Q: What does r2SCAN+U give for CrSnRuO6 (P42nm)?
A: The average atomic basin volume of chromium from Bader analysis is 7.6 Å3, the average atomic basin volume of tin from Bader analysis is 9.8 Å3, the average atomic basin volume of ruthenium from Bader analysis is 9.9 Å3 and the average atomic basin volume of oxygen from Bader analysis is 11.8 Å3.

Task: estimate the r2SCAN+U result for SrCaFe2O5 (No. 33).
Answer: average atomic basin volume of strontium from Bader analysis 16.1 Å3, average atomic basin volume of calcium from Bader analysis 11.7 Å3, average atomic basin volume of iron from Bader analysis 8.8 Å3 and average atomic basin volume of oxygen from Bader analysis 14.3 Å3

Q: What does r²SCAN give for PuIn3 (Pm-3m)?
A: The average atomic basin volume of plutonium from Bader analysis is 23.3 Å3 and the average atomic basin volume of indium from Bader analysis is 25.7 Å3.

Q: What does r²SCAN give for MgTaTeO6 (No. 163)?
A: The average atomic basin volume of magnesium from Bader analysis is 5.3 Å3, the average atomic basin volume of tantalum from Bader analysis is 9.2 Å3, the average atomic basin volume of tellurium from Bader analysis is 10.9 Å3 and the average atomic basin volume of oxygen from Bader analysis is 13.8 Å3.